## Rh<sub>3</sub>Ti<sub>4</sub> (R-3)
r2SCAN results
spectral extent of optical hyperbolicity: 0.00 eV
average interband dielectric loss factor ε″ over the 800–2500 nm band: 61